DFT results

When orthorhombic Sr2MnInTe5 [Cmc2_1, #36] is calculated with r²SCAN+rVV10, the states at the Fermi level per eV per atom of its element (Sr 4d) is 0.030, the states at the Fermi level per eV per atom of its element (Mn 3d) is 0.16, the states at the Fermi level per eV per atom of its element (In 5s) is 0.003, the states at the Fermi level per eV per atom of its element (In 5p) is 0.016, the states at the Fermi level per eV per atom of its element (Te 5s) is 0.004 and the states at the Fermi level per eV per atom of its element (Te 5p) is 0.26.

We ran r2SCAN on La4Y3In4 [Immm] and found that its states at the Fermi level per eV per atom of its element (La 5d) is 0.84, its states at the Fermi level per eV per atom of its element (La 4f) is 0.094, its states at the Fermi level per eV per atom of its element (Y 4d) is 0.92, its states at the Fermi level per eV per atom of its element (In 5s) is 0.021 and its states at the Fermi level per eV per atom of its element (In 5p) is 0.39.

When Y2PtGeSi [C2/m] is calculated with r2SCAN, the states at the Fermi level per eV per atom of its element (Y 4d) is 0.85, the states at the Fermi level per eV per atom of its element (Pt 5d) is 0.28, the states at the Fermi level per eV per atom of its element (Ge 4s) is 0.016, the states at the Fermi level per eV per atom of its element (Ge 4p) is 0.19 and the states at the Fermi level per eV per atom of its element (Si 3p) is 0.28.

When Mg2Rh5GeSi2 [P4/mbm] is calculated with r2SCAN, the states at the Fermi level per eV per atom of its element (Rh 4d) is 0.29, the states at the Fermi level per eV per atom of its element (Ge 4s) is 0.040, the states at the Fermi level per eV per atom of its element (Ge 4p) is 0.29 and the states at the Fermi level per eV per atom of its element (Si 3p) is 0.13.

We ran r2SCAN on cubic U4Tc7Si6 [Im-3m, #229] and found that its states at the Fermi level per eV per atom of its element (U 6d) is 0.23, its states at the Fermi level per eV per atom of its element (U 5f) is 1.15, its states at the Fermi level per eV per atom of its element (Tc 4d) is 0.21 and its states at the Fermi level per eV per atom of its element (Si 3p) is 0.13.

When monoclinic Ca2Ir [C2/m, #12] is calculated with r2SCAN, the states at the Fermi level per eV per atom of its element (Ca 3d) is 0.19 and the states at the Fermi level per eV per atom of its element (Ir 5d) is 0.17.

We ran r2SCAN on tetragonal MgVCu4Al2 [P4/mmm, #123] and found that its states at the Fermi level per eV per atom of its element (V 3d) is 1.10, its states at the Fermi level per eV per atom of its element (Cu 3d) is 0.068 and its states at the Fermi level per eV per atom of its element (Al 3p) is 0.23.

We ran r²SCAN+rVV10 on hexagonal Sr2Ag2BiSb [P-6m2, #187] and found that its states at the Fermi level per eV per atom of its element (Sr 4d) is 0.004, its states at the Fermi level per eV per atom of its element (Ag 4d) is 0.001, its states at the Fermi level per eV per atom of its element (Bi 6s) is 0.001, its states at the Fermi level per eV per atom of its element (Bi 6p) is 0.010, its states at the Fermi level per eV per atom of its element (Sb 5s) is 0.00 and its states at the Fermi level per eV per atom of its element (Sb 5p) is 0.006.

When orthorhombic V6Cr5Co [Immm, #71] is calculated with r2SCAN, the states at the Fermi level per eV per atom of its element (V 3d) is 0.62, the states at the Fermi level per eV per atom of its element (Cr 3d) is 0.42 and the states at the Fermi level per eV per atom of its element (Co 3d) is 0.36.

We ran r2SCAN on alpha-MgPd3 and found that its states at the Fermi level per eV per atom of its element (Pd 4d) is 1.11.

When rhombohedral YRh4Ga3 [R-3m, #166] is calculated with r2SCAN, the states at the Fermi level per eV per atom of its element (Y 4d) is 0.21, the states at the Fermi level per eV per atom of its element (Rh 4d) is 0.25, the states at the Fermi level per eV per atom of its element (Ga 4s) is 0.014 and the states at the Fermi level per eV per atom of its element (Ga 4p) is 0.17.

We ran r2SCAN on monoclinic FeNi4Al [C2/m, #12] and found that its states at the Fermi level per eV per atom of its element (Fe 3d) is 0.53, its states at the Fermi level per eV per atom of its element (Ni 3d) is 0.63 and its states at the Fermi level per eV per atom of its element (Al 3p) is 0.20.

When orthorhombic Ba2BiZnS5 [Cmc2_1, #36] is calculated with r²SCAN+rVV10, the states at the Fermi level per eV per atom of its element (Ba 5d) is 0.087, the states at the Fermi level per eV per atom of its element (Bi 6s) is 0.51, the states at the Fermi level per eV per atom of its element (Bi 6p) is 0.037, the states at the Fermi level per eV per atom of its element (Zn 3d) is 0.063 and the states at the Fermi level per eV per atom of its element (S 3p) is 0.83.

When monoclinic Y5PTe5 [C2/m, #12] is calculated with r²SCAN+rVV10, the states at the Fermi level per eV per atom of its element (Y 4d) is 0.66, the states at the Fermi level per eV per atom of its element (P 3p) is 0.053, the states at the Fermi level per eV per atom of its element (Te 5s) is 0.002 and the states at the Fermi level per eV per atom of its element (Te 5p) is 0.069.

We ran r²SCAN+rVV10 on AgAuBr3 [P-1] and found that its states at the Fermi level per eV per atom of its element (Ag 4d) is 0.098, its states at the Fermi level per eV per atom of its element (Au 5d) is 0.33 and its states at the Fermi level per eV per atom of its element (Br 4p) is 0.23.

We ran r2SCAN on tetragonal Sc2TaFe [P4mm, #99] and found that its states at the Fermi level per eV per atom of its element (Sc 3d) is 1.00, its states at the Fermi level per eV per atom of its element (Ta 5d) is 0.87 and its states at the Fermi level per eV per atom of its element (Fe 3d) is 0.61.

When orthorhombic TaCoRuPt [Pmmm, #47] is calculated with r2SCAN, the states at the Fermi level per eV per atom of its element (Ta 5d) is 0.33, the states at the Fermi level per eV per atom of its element (Co 3d) is 0.54, the states at the Fermi level per eV per atom of its element (Ru 4d) is 0.51 and the states at the Fermi level per eV per atom of its element (Pt 5d) is 0.21.

We ran r2SCAN on cubic VFeCoSi [F-43m, #216] and found that its states at the Fermi level per eV per atom of its element (V 3d) is 0.57, its states at the Fermi level per eV per atom of its element (Fe 3d) is 0.27, its states at the Fermi level per eV per atom of its element (Co 3d) is 0.19 and its states at the Fermi level per eV per atom of its element (Si 3p) is 0.066.

When orthorhombic TaWNi6 [Pmm2, #25] is calculated with r2SCAN, the states at the Fermi level per eV per atom of its element (Ta 5d) is 0.38, the states at the Fermi level per eV per atom of its element (W 5d) is 0.87 and the states at the Fermi level per eV per atom of its element (Ni 3d) is 0.43.

We ran r2SCAN on ScFeC2 [P4/nmm] and found that its states at the Fermi level per eV per atom of its element (Sc 3d) is 0.22, its states at the Fermi level per eV per atom of its element (Fe 3d) is 0.51 and its states at the Fermi level per eV per atom of its element (C 2p) is 0.15.

When tetragonal MnPd4Al5 [P4/mmm, #123] is calculated with r2SCAN, the states at the Fermi level per eV per atom of its element (Mn 3d) is 0.67, the states at the Fermi level per eV per atom of its element (Pd 4d) is 0.20 and the states at the Fermi level per eV per atom of its element (Al 3p) is 0.28.

When orthorhombic SrLaZn4 [Pmmm, #47] is calculated with r2SCAN, the states at the Fermi level per eV per atom of its element (Sr 4d) is 0.98, the states at the Fermi level per eV per atom of its element (La 5d) is 1.83, the states at the Fermi level per eV per atom of its element (La 4f) is 0.17 and the states at the Fermi level per eV per atom of its element (Zn 3d) is 0.009.

When monoclinic Rh8Pt3 [C2/m, #12] is calculated with r2SCAN, the states at the Fermi level per eV per atom of its element (Rh 4d) is 1.44 and the states at the Fermi level per eV per atom of its element (Pt 5d) is 1.01.

We ran r2SCAN on monoclinic Ca3NiCu3 [C2/m, #12] and found that its states at the Fermi level per eV per atom of its element (Ca 3d) is 0.35, its states at the Fermi level per eV per atom of its element (Ni 3d) is 0.48 and its states at the Fermi level per eV per atom of its element (Cu 3d) is 0.071.

When orthorhombic Mg5TaIr6 [Immm, #71] is calculated with r2SCAN, the states at the Fermi level per eV per atom of its element (Ta 5d) is 0.36 and the states at the Fermi level per eV per atom of its element (Ir 5d) is 0.33.

We ran r2SCAN on La5ScIn6 [Immm] and found that its states at the Fermi level per eV per atom of its element (La 5d) is 0.63, its states at the Fermi level per eV per atom of its element (La 4f) is 0.067, its states at the Fermi level per eV per atom of its element (Sc 3d) is 0.67, its states at the Fermi level per eV per atom of its element (In 5s) is 0.033 and its states at the Fermi level per eV per atom of its element (In 5p) is 0.22.

We ran r2SCAN on LaAg2F6 [C2/m] and found that its states at the Fermi level per eV per atom of its element (Ag 4d) is 0.71, its states at the Fermi level per eV per atom of its element (La 5d) is 0.018, its states at the Fermi level per eV per atom of its element (La 4f) is 0.005 and its states at the Fermi level per eV per atom of its element (F 2p) is 0.11.

We ran r2SCAN on orthorhombic NbAu [Cmme, #67] and found that its states at the Fermi level per eV per atom of its element (Nb 4d) is 0.79 and its states at the Fermi level per eV per atom of its element (Au 5d) is 0.13.

We ran r2SCAN on hexagonal KAu4In6 [P-6m2, #187] and found that its states at the Fermi level per eV per atom of its element (Au 5d) is 0.071, its states at the Fermi level per eV per atom of its element (In 5s) is 0.10 and its states at the Fermi level per eV per atom of its element (In 5p) is 0.33.

We ran r2SCAN on monoclinic V3NiAl [P2_1/m, #11] and found that its states at the Fermi level per eV per atom of its element (V 3d) is 0.57, its states at the Fermi level per eV per atom of its element (Ni 3d) is 0.42 and its states at the Fermi level per eV per atom of its element (Al 3p) is 0.13.

When orthorhombic YPbSn [Cmcm, #63] is calculated with r2SCAN, the states at the Fermi level per eV per atom of its element (Y 4d) is 0.54, the states at the Fermi level per eV per atom of its element (Pb 6s) is 0.042, the states at the Fermi level per eV per atom of its element (Pb 6p) is 0.41, the states at the Fermi level per eV per atom of its element (Sn 5s) is 0.039 and the states at the Fermi level per eV per atom of its element (Sn 5p) is 0.20.

When cubic SrMgCu4 [F-43m, #216] is calculated with r2SCAN, the states at the Fermi level per eV per atom of its element (Sr 4d) is 1.37 and the states at the Fermi level per eV per atom of its element (Cu 3d) is 0.20.